Calculations on B5P2AsSb2 [R3m] (R3m order with 12% unlike pairs) with LAK (remark: doubtful: it includes the strain energy of another functional's geometry) yield a total energy minus that of the R3m configuration in which 25% of pairs are unlike of 0.112 meV atom⁻¹.